Computed values

## amorphous Ti0.7Si0.3O2 on monolayer WS2
r2SCAN with hybrid band edges results
remark: a learned potential made the glass; this method failed its lab check
hole tunneling barrier: 3.224 eV

## amorphous SmYO3/GaN gate stack
r2SCAN with hybrid band edges results
remark: a learned potential made the glass; 4f levels left out
hole tunneling barrier: 1.158 eV

## amorphous Ti0.7Y0.3O1.85/4H-SiC gate stack
r2SCAN with hybrid band edges results
remark: a learned potential made the glass
hole tunneling barrier: 2.165 eV

## Co3Mo on amorphous SiO2
r2SCAN with HSE06 band edges results
remark: a learned potential made the glass; doubtful
Schottky barrier to the valence band: 5.082 eV